Compound & Symmetry & Case & Functional & Remark & Result \\
\hline
Ca2SiS4 & P21/m & - & r²SCAN & - & m$_{h}$* along b 0.45 mₑ; effective mass of holes at an angle of 4° to [101] 1.7 mₑ; effective mass of holes at an angle of 15° to [10$\bar{1}$] 4.6 mₑ \\
Ba2Au4SnGe3 & P-4m2 & - & r²SCAN & - & ħω_p (intraband, unscreened) 4.64 eV; lowest bare plasma energy over all polarisations 3.55 eV; energy of the lowest plasmon mode 11.70 eV; plasmonic figure of merit −ε′/ε″ at 633 nm 0.27; solar absorptivity of the opaque material 40 %; VLT (10 nm film) 34 % \\
monoclinic PtTe$_{4}$V & P2/m & - & r2SCAN+rVV10 & - & formation energy per atom -0.40 eV per atom \\
monoclinic CsOH·3H$_{2}$O & P2$_{1}$/c & Ca$_\text{Cs}$ defect & r2SCAN+rVV10 with HSE06 band edges & - & zero-phonon line (ZPL) for hole capture at q = 0 5.71 eV; Franck–Condon relaxation energy on hole trapping by the 0 charge state 0.78 eV; average vibrational quantum for hole capture by a center of charge 0 119 meV; classical barrier for nonradiative hole capture in charge state 0 7.79 eV; photoluminescence peak energy for radiative recombination of a valence-band hole with the defect in charge state 0 4.93 eV; emission bandwidth at 300 K for hole capture by a center of charge 0 0.73 eV \\
tetragonal HfMoRhTi & P4mm & - & r²SCAN & - & average interband ε₂ between 800 and 2500 nm 51 \\
LaYIn4 & Imm2 & - & r²SCAN & - & La 5d contribution to N(E$_{F}$) in states per eV per La atom 0.92; La 4f contribution to N(E$_{F}$) in states per eV per La atom 0.077; Y 4d contribution to N(E$_{F}$) in states per eV per Y atom 1.01; In 5s contribution to N(E$_{F}$) in states per eV per In atom 0.034; In 5p contribution to N(E$_{F}$) in states per eV per In atom 0.25 \\
rhombohedral AlMgY$_{4}$Zn$_{2}$ & R$\bar{3}$m & - & r²SCAN & - & density of states at the Fermi energy 0.85 per eV per atom \\
fluorite-type PrH$_{2}$(111)/cubic GaSb(110) & - & - & r2SCAN+rVV10 & - & d$_{min}$ (film–substrate) 1.78 Å; interface dipole Δ -1.43 eV \\
V12AuSi3 & Pmmm & - & r²SCAN & - & bulk elastic modulus 179 GPa \\
Zr4Cu3 & I4/mmm & - & r²SCAN & - & mean atoms-in-molecules (AIM) basin volume for Zr 18.1 Å^3; mean atoms-in-molecules (AIM) basin volume for Cu 17.5 Å^3 \\
monoclinic Cl$_{5}$KLiNp & C2/c & - & r2SCAN+rVV10 & - & volume 29.3 Å^3/atom \\
RbK2LaCl6 & R3 & +4.5% uniaxial strain along [0001] & PBEsol & - & energy difference ΔE with respect to the unstrained lattice 2.189 meV/atom; uniaxial stress (tension positive) 0.460 GPa \\
tetragonal AgAu$_{5}$Pd$_{4}$ & P4/mmm & - & r²SCAN & - & ρλ product along the least favorable axis 16.7 ×10⁻¹⁶ Ω m² \\
tetragonal AuO & I4$_{1}$/a & - & r2SCAN+D3(BJ)-ATM & - & theoretical max. energy gap near E$_{F}$ 0.517 eV; theoretical E$_{LUMO}$ − E$_{HOMO}$ 0.517 eV \\
monoclinic Ag$_{2}$Pd$_{8}$Y & C2/m & - & r²SCAN & - & volume 16.2 Å^3/atom \\
R-3c Al2O3(11-23) on Fm-3m KF(100) & - & - & r2SCAN+rVV10 & - & W$_{sep}$ 1.15 J/m²; d$_{min}$ (film–substrate) 1.77 Å; interface dipole Δ 3.21 eV \\
orthorhombic Cu$_{2}$S$_{2}$SeSn & Cmc2$_{1}$ & - & PBEsol & without LO-TO splitting & top zone-centre optical mode 343 cm-1 \\
tetragonal BaCuSn$_{3}$ & I4mm & - & r²SCAN & - & theoretical E$_{g}$ (with SOC) 0.00 eV \\
orthorhombic La$_{2}$OS$_{2}$ & Pnma & for T = 600 K & r²SCAN & - & median speed of the phonons responsible for heat conduction along the easiest heat-flow direction 1.7 km s⁻¹; median lifetime of heat-carrying phonons along the direction of highest thermal conductivity 3.7 ps \\
Ba2MnPt4Ga3 & P-4m2 & - & r²SCAN & - & absolute value of eQV_zz/h at the manganese nucleus 23.9 MHz; highest NQR transition frequency for Mn 7.16 MHz \\
cubic BiS$_{8}$Sb$_{4}$ & F$\bar{4}$3m & - & r2SCAN+rVV10 & - & wavelength of the reflectance dip 410 nm; dip reflectance 31 % \\
cubic Co$_{4}$TaZn & F$\bar{4}$3m & - & r²SCAN & - & N(E$_{F}$) with SOC 1.06 per eV per atom; cohesive energy with SOC 4.62 eV per atom \\
orthorhombic BaIn$_{2}$Se$_{4}$ & Fddd & In$_\text{Ba}$ defect, Wyck. 8a, frac. coords. 0.12 0.12 0.12 & HSE06 & - & E(+1/0) - E$_{VBM}$ 1.10 eV; E$_{CBM}$ - E(+1/0) 1.57 eV; E(0/-1) - E$_{VBM}$ 1.29 eV; E$_{CBM}$ - E(0/-1) 1.38 eV \\
orthorhombic AsNb$_{2}$ & Pnma & - & r²SCAN & - & density of states at the Fermi energy 0.52 per eV per atom \\